Crystal & Symmetry & Theory & Energy of formation [eV per atom] \\
\hline
Cd3GeTe4 & Pm-3m & DFT (PBEsol) & -0.2 \\
tetragonal Hf$_{3}$Pd$_{4}$Sb$_{4}$ & I$\bar{4}$2m, No. 121 & DFT (r2SCAN) & -0.8 \\